ilmenite-type TiZnO3
functional: DFT-r2SCAN
highest lattice vibrational frequency: 765 cm-1
highest Γ-point LO phonon wavenumber: 765 cm-1
average phonon frequency ⟨ω⟩: 361 cm-1
Debye temperature from the mean phonon frequency: 693 K
largest phonon band gap: 0 cm-1
ZPE: 67.2 meV/atom

MnSn2 (I4/mcm), neutral Mn vacancy, Mn-rich
functional: DFT-r2SCAN
defect formation enthalpy ΔH_f: 0.77 eV

PdYSb2 (P4/nmm)
functional: DFT-r2SCAN
single-crystal elastic constant C11: 112 GPa
single-crystal elastic constant C12: 50.8 GPa
single-crystal elastic constant C13: 57.7 GPa
single-crystal elastic constant C33: 108 GPa
single-crystal elastic constant C44: 32.0 GPa
single-crystal elastic constant C66: 29.6 GPa

HfCuKS3 (Cmcm)
functional: HSE06 with spin–orbit coupling
S_a (undoped, 900 K): -186 μV K⁻¹
intrinsic c-axis thermopower at 900 K: 843 μV K⁻¹

W2GeSi3 (C2)
functional: DFT-PBEsol
bulk modulus: 220 GPa

Pd2Ge/3C-SiC(100) Schottky contact
functional: DFT-r2SCAN
interfacial energy γ: 1.26 J/m²

ZnZr2P (Amm2)
functional: DFT-r2SCAN
electronic DOS at the Fermi energy: 0.55 per eV per atom

CaAl2S4 (Fddd), at 600 K
functional: DFT-r2SCAN
lattice thermal conductivity κ_L: 1.4 W/m·K
monoisotopic lattice thermal conductivity: 1.4 W/m·K
κ_L at 100 nm grain size: 1.3 W/m·K
phonon thermal diffusivity: 0.78 mm²/s
C_V: 1.82 MJ/(m³ K)
heat-capacity-weighted phonon–phonon linewidth in per cent of frequency: 3.8

ScRuSn (Cmcm)
functional: DFT-r2SCAN
mean Sc Bader volume: 11.9 Å³
mean Ru Bader volume: 20.1 Å³
mean Sn Bader volume: 25.4 Å³

Al2S3 (I41/amd), holes
functional: HSE06 with spin–orbit coupling
largest ratio of power factor to scattering time at 300 K: 15 ×10¹⁰ W/(m K² s)
largest ratio of power factor to scattering time at 600 K: 21 ×10¹⁰ W/(m K² s)
largest ratio of power factor to scattering time at 900 K: 23 ×10¹⁰ W/(m K² s)

hexagonal titanium diboride (0001) on hexagonal Hf5Ge3(0001)
functional: r2SCAN+rVV10
work of separation (WoS): 5.41 J/m²
shortest nearest-neighbor distance across the interface: 2.31 angstrom
Φ(TiB2) − Φ(Hf5Ge3): 3.04 eV

Ga2Cu2SeS3 (20-1) (C2), outermost layer S, subsurface Ga, from the bulk band edges
functional: DFT-r2SCAN
surface electron affinity: 4.27 eV

Zn2Ru4HfGe (P4/mmm)
functional: DFT (LDA)
remark: doubtful: it includes the strain energy of another functional's geometry
formation energy: -0.27 eV atom⁻¹

antiperovskite CdNi3N
functional: DFT-r2SCAN
T_c assuming an effective Coulomb repulsion μ* of 0.10: 7.0 K
T_c assuming an effective Coulomb repulsion μ* of 0.16: 4.0 K

GaS on MgPSe3
functional: r2SCAN+rVV10
areal binding energy: 12.13 meV/Å²
interlayer spacing: 3.542 angstrom
interface dipole barrier: 0.008 eV

Ba3SiN3H (Cmce)
functional: r2SCAN shifted to the HSE06 gap
calculated E_onset − E_g: 0.32 eV
threshold energy for direct absorption of 10 per micrometer: 2.79 eV
direct absorption coefficient at 589 nm: 0.00 per μm
photovoltaic efficiency limit of a 0.5 μm film from direct optical transitions: 9.0 %

Sn3RhNi2La3 (P-62m)
functional: DFT-r2SCAN
Drude plasma energy ħΩ_p: 2.65 eV
r.m.s. Fermi speed: 4.06 ×10⁵ m/s
ρ_0λ product: 29.5 ×10⁻¹⁶ Ω m²
smallest principal plasma frequency: 2.33 eV
largest principal value of ω_p: 3.20 eV
ρλ product along the best axis: 19.7 ×10⁻¹⁶ Ω m²

URa2S4 (Pbam)
functional: r2SCAN+rVV10 shifted to the HSE06 gap
static refractive index n(0): 2.17
electronic part of the relative permittivity (ε_el): 4.72
index of refraction n for 589 nm light: 2.26
long-wavelength refractive-index anisotropy: 0.076
birefringence Δn at 589 nm: 0.126
threshold energy for direct absorption of 1 per micrometer: 2.69 eV

Rb2In2(Te4O10)(TeO3)2 (P-1), O vacancy, site 2i at 0.27 0.89 0.15
functional: r2SCAN with HSE06 band edges
remark: further charges may be stable
number of unpaired spins in charge state +2: 0.00
number of unpaired spins in charge state +1: 1
number of unpaired spins in charge state 0: 0.00

cubic barium sulfide (100) on cubic silicon(110), coincidence cell 2
functional: r2SCAN+rVV10
work of separation (WoS): 0.631 J/m²
shortest nearest-neighbor distance across the interface: 2.20 angstrom
potential step due to the interface dipole: -2.89 eV

SnZr2N (R-3m), recoil-free γ-ray resonance absorption by tin-119
functional: DFT-r2SCAN
Sn isomer shift δ (vs. CaSnO3 or SnO2): 2.05 mm/s
quadrupole splitting (QS) at the Sn site: 2.45 mm/s
electric field gradient V_zz at Sn: -29.6 ×10²¹ V/m²
EFG asymmetry parameter η at the Sn site: 0.00

GaNi2Sc2 (Cmmm)
functional: DFT-r2SCAN
average Sc Bader charge: 1.52 e
average Ni Bader charge: -1.05 e
average Ga Bader charge: -0.93 e

CaMg3SiN4 (I41/a), (110) surface, ending in N over Ca, Ca and N
functional: DFT-r2SCAN
filled surface-state level above E_v: 0.65 eV
offset of the empty surface band minimum below the bulk CBM: 1.12 eV
mean in-plane tensile surface stress: 0.4 N/m

Au2LaGe2 (P4/nmm)
functional: DFT-r2SCAN
average La Bader charge: 1.65 e
average Au Bader charge: -0.90 e
average Ge Bader charge: 0.08 e